Y<sub>5</sub>In<sub>3</sub>S in P6<sub>3</sub>/mcm, hexagonal / r²SCAN / (ρλ)_max (worst transport axis) 51.1 ×10⁻¹⁶ Ω m² / charge-current spin polarization P<sub>j</sub> -16 %
ScSbF<sub>6</sub> in P2<sub>1</sub>, monoclinic / r2SCAN+rVV10 / theoretical band-gap energy 4.94 eV
HgGeBr<sub>2</sub> in R3m, rhombohedral / r2SCAN + spin-orbit coupling / E<sub>g</sub> (r2SCAN+SOC) 1.80 eV
UCuP2 in I4/mmm, As substituting for P (4-fold site), 25% As / r²SCAN / N(E) within ~0.4 eV of E<sub>F</sub> 0.683 states/eV per atom / spin polarization near the Fermi level 65.81 % / total spin moment per cell 4.047 μ_B / largest atomic spin magnetic moment 2.003 μ_B
Sm<sub>2</sub>Mn<sub>2</sub>Fe<sub>15</sub> in R-3m, rhombohedral / r²SCAN (remark: 4f levels left out) / theoretical band-gap energy 0.00 eV
C<sub>12</sub>H<sub>12</sub>N<sub>2</sub>O<sub>2</sub> in P2<sub>1</sub>/c, monoclinic / r2SCAN+rVV10 / mean Bader charge on carbon atoms 0.26 e / mean Bader charge on hydrogen atoms 0.16 e / mean Bader charge on oxygen atoms -1.18 e / mean Bader charge on nitrogen atoms -1.33 e
InAl<sub>3</sub>As<sub>4</sub> in P-43m, cubic / r²SCAN / single-crystal elastic constant C11 107 GPa / single-crystal elastic constant C12 53.2 GPa / single-crystal elastic constant C44 51.9 GPa
Ca2Cu3Zn4Al in P-4m2 / r²SCAN / (ρλ)_max (worst transport axis) 17.1 ×10⁻¹⁶ Ω m²